DFT results

Calculations on cubic FeMo [Pm-3m, no. 221] (1 + 1 superlattice) with PBE yield a mass density of 9.269 g/cm3, a nearest-neighbor distance averaged over all atoms of 2.604 angstrom, a cell parameter a of 3.007 angstrom, an average distance from Mo to its 8 nearest neighbors of 2.604 angstrom and an average distance from Fe to its 8 nearest neighbors of 2.604 angstrom. When FeMo (P42/mnm) is measured, the density is 9 g/cm³.
With PBEsol, we obtain for tetragonal Dy2Hg2Sn [P4/mbm, no. 127] a mass density of 11.40 g/cm3 and a N(EF) of 0.46 per eV per atom.
With r2SCAN+U, we obtain for tetragonal Sr3CoFeO7 [I4mm, no. 107] a mass density of 5.46 g/cm3, a formation energy ΔEcp relative to the most competing phases of 24 meV atom⁻¹ and a N(EF) of 0.08 per eV per atom.
Calculations on Ce3Ga5 [Cmcm] with PBE yield a mass density of 7.04 g/cm3, a formation energy ΔEcp relative to the most competing phases of -2 meV atom⁻¹, an E_coh per atom of 3.85 eV per atom and a N(EF) of 1.74 per eV per atom.
With r2SCAN, we obtain for orthorhombic ZrTi3Rh4 [Cmmm, no. 65] a mass density of 8.73 g/cm3, an E_coh per atom of 5.99 eV per atom and a N(EF) of 0.923 per eV per atom.
With PBE, we obtain for orthorhombic Ta3Fe2OsSb3 [Imm2, no. 44] a mass density of 12.07 g/cm3, a formation energy ΔEcp relative to the most competing phases of 19 meV atom⁻¹ and an E_coh per atom of 5.88 eV per atom.
Calculations on monoclinic TlCr(SO4)2 [C2/m, no. 12] with r2SCAN+U yield a mass density of 4.38 g/cm3.
With PBEsol, we obtain for tetragonal AlCu [P4/mmm, no. 123] a mass density of 5.766 g/cm3, a nearest-neighbor distance averaged over all atoms of 2.578 angstrom, an average distance from Cu to its 12 nearest neighbors of 2.664 angstrom and an average distance from Al to its 12 nearest neighbors of 2.664 angstrom. In experiments on AlCu (body-centered orthorhombic), the density is 5.13 g/cm³.
Calculations on PdIn [Pm-3m] with PBEsol yield a mass density of 10.73 g/cm3, a nearest-neighbor distance averaged over all atoms of 2.812 angstrom, a cell parameter a of 3.247 angstrom and a mean bond length between the In site and its 12 nearest neighbours of 2.957 angstrom. Measurements on it find a = 3.22 Å (CsCl type).
With PBE, we obtain for Fe2O2(CO3) [Cmm2] a mass density of 2.23 g/cm3, a formation energy ΔEcp relative to the most competing phases of 39 meV atom⁻¹ and an E_coh per atom of 5.43 eV per atom.
With r2SCAN+rVV10, we obtain for orthorhombic GdNiGa4 [Cmcm, no. 63] a mass density of 8.17 g/cm3, a formation energy ΔEcp relative to the most competing phases of 3 meV atom⁻¹, an E_coh per atom of 4.13 eV per atom and a N(EF) of 0.31 per eV per atom.
With r2SCAN+rVV10, we obtain for orthorhombic MgBe2N2 [Pnma, no. 62] a mass density of 3.08 g/cm3, a formation energy ΔEcp relative to the most competing phases of 175 meV atom⁻¹ and an E_coh per atom of 4.92 eV per atom.
With r2SCAN+rVV10, we obtain for PbF4 [I41/amd] a mass density of 7.30 g/cm3 and an E_coh per atom of 3.44 eV per atom. Measurements on PbF4 (I4/mmm) find a density of 6.7 g/cm³ and a cohesive energy of 3.02 eV per atom (heats of formation).
Calculations on orthorhombic LaMnCo4 [Cmmm, no. 65] with PBE yield a mass density of 7.79 g/cm3, a formation energy ΔEcp relative to the most competing phases of 59 meV atom⁻¹, an E_coh per atom of 4.69 eV per atom and a N(EF) of 1.15 per eV per atom.
With r2SCAN, we obtain for Cu6GaAl [Pmm2] a mass density of 8.20 g/cm3, a formation energy ΔEcp relative to the most competing phases of 2 meV atom⁻¹, an E_coh per atom of 3.88 eV per atom and a N(EF) of 0.30 per eV per atom.
Calculations on Rb2AgFeCl6 [I4/m] with r2SCAN+U+rVV10 yield a mass density of 3.56 g/cm3 and a formation energy ΔEcp relative to the most competing phases of -23 meV atom⁻¹.